{"formula": "ZrS₃/SnS₂ bilayer", "xc": "r2SCAN+rVV10", "areal binding energy [meV/Å^2]": 14.18, "vertical distance between the layers [Å]": 3.418, "interface dipole potential step [eV]": -0.047}
{"formula": "GeBi₂Te₄/GaS bilayer", "xc": "r2SCAN+rVV10", "areal binding energy [meV/Å^2]": 13.3, "vertical distance between the layers [Å]": 3.58, "interface dipole potential step [eV]": 0.00940}
{"formula": "CdI₂/HfS₂ bilayer", "xc": "r2SCAN+rVV10", "areal binding energy [meV/Å^2]": 11.4, "vertical distance between the layers [Å]": 3.57, "interface dipole potential step [eV]": -0.0841}
{"formula": "MoTeSe on CdPSe3", "xc": "r2SCAN+rVV10", "areal binding energy [meV/Å^2]": 15.42, "vertical distance between the layers [Å]": 3.511, "interface dipole potential step [eV]": 0.083}
{"formula": "Mo₀.₂₅W₀.₇₅Se₂/ZrSe₂ bilayer", "xc": "r2SCAN+rVV10", "areal binding energy [meV/Å^2]": 15.80, "vertical distance between the layers [Å]": 3.462, "interface dipole potential step [eV]": -0.099}
{"formula": "MgPSe₃/BiOI bilayer", "xc": "r2SCAN+rVV10", "areal binding energy [meV/Å^2]": 11.37, "vertical distance between the layers [Å]": 3.727, "interface dipole potential step [eV]": 0.006}
{"formula": "ZrNCl/PbI₂ bilayer", "xc": "r2SCAN+rVV10", "areal binding energy [meV/Å^2]": 9.59, "vertical distance between the layers [Å]": 3.529, "interface dipole potential step [eV]": -0.03}
{"formula": "PbI2 on ZrNI", "xc": "r2SCAN+rVV10", "areal binding energy [meV/Å^2]": 10.94, "vertical distance between the layers [Å]": 3.802}
{"formula": "ZrSe₃/MoSe₂ bilayer", "xc": "r2SCAN+rVV10", "areal binding energy [meV/Å^2]": 17.2, "vertical distance between the layers [Å]": 3.52, "interface dipole potential step [eV]": -0.0616}
{"formula": "Mo₀.₅W₀.₅S₂/GeI₂ bilayer", "xc": "r2SCAN+rVV10", "areal binding energy [meV/Å^2]": 13.39, "vertical distance between the layers [Å]": 3.589, "interface dipole potential step [eV]": 0.076}
{"formula": "Mo₀.₂₅W₀.₇₅Se₂/SnSe bilayer", "xc": "r2SCAN+rVV10", "areal binding energy [meV/Å^2]": 20.1, "vertical distance between the layers [Å]": 3.40, "interface dipole potential step [eV]": -0.0211}
{"formula": "MoO₃/GaSe bilayer", "xc": "r2SCAN+rVV10", "remark": "unreliable, as it has next to no gap", "areal binding energy [meV/Å^2]": 9.49, "vertical distance between the layers [Å]": 3.08}
{"formula": "MoSSe/PtSeTe bilayer", "xc": "r2SCAN+rVV10", "areal binding energy [meV/Å^2]": 15.90, "vertical distance between the layers [Å]": 3.675, "interface dipole potential step [eV]": 0.051}
{"formula": "phosphorene/SnS₂ bilayer", "xc": "r2SCAN+rVV10", "remark": "unreliable, as it has next to no gap", "areal binding energy [meV/Å^2]": 15.6, "vertical distance between the layers [Å]": 3.41, "interface dipole potential step [eV]": -0.113}
{"formula": "GaS/ZrNCl bilayer", "xc": "r2SCAN+rVV10", "areal binding energy [meV/Å^2]": 12.57, "vertical distance between the layers [Å]": 3.38, "interface dipole potential step [eV]": 0.047}
{"formula": "WSTe on PtS2", "xc": "r2SCAN+rVV10", "remark": "unreliable, as it has next to no gap", "areal binding energy [meV/Å^2]": 16.75, "vertical distance between the layers [Å]": 3.615, "interface dipole potential step [eV]": -0.227}
{"formula": "WS₂/BiTeBr bilayer", "xc": "r2SCAN+rVV10", "areal binding energy [meV/Å^2]": 12.86, "vertical distance between the layers [Å]": 3.381}
{"formula": "TeO₂/BiTeCl bilayer", "xc": "r2SCAN+rVV10", "areal binding energy [meV/Å^2]": 11.2, "vertical distance between the layers [Å]": 2.99, "interface dipole potential step [eV]": 0.00764}
{"formula": "InSe on ZrNI", "xc": "r2SCAN+rVV10", "areal binding energy [meV/Å^2]": 13.04, "vertical distance between the layers [Å]": 3.636, "interface dipole potential step [eV]": 0.089}
{"formula": "GaSe/MgPSe₃ bilayer", "xc": "r2SCAN+rVV10", "areal binding energy [meV/Å^2]": 11.80, "vertical distance between the layers [Å]": 3.608, "interface dipole potential step [eV]": 0.017}
{"formula": "CaFI on GeSe", "xc": "r2SCAN+rVV10", "areal binding energy [meV/Å^2]": 13.4, "vertical distance between the layers [Å]": 3.58, "interface dipole potential step [eV]": -0.127}
{"formula": "WSi₂N₄/In2Se3-tet bilayer", "xc": "r2SCAN+rVV10", "areal binding energy [meV/Å^2]": 16.06, "vertical distance between the layers [Å]": 3.354, "interface dipole potential step [eV]": -0.114}
{"formula": "Mo₀.₇₅W₀.₂₅Se₂/MoSe₂ bilayer", "xc": "r2SCAN+rVV10", "areal binding energy [meV/Å^2]": 17.3, "vertical distance between the layers [Å]": 3.54, "interface dipole potential step [eV]": 0.0149}
{"formula": "MoSi2N4 on BiTeBr", "xc": "r2SCAN+rVV10", "areal binding energy [meV/Å^2]": 13.8, "vertical distance between the layers [Å]": 3.34, "interface dipole potential step [eV]": -0.0633}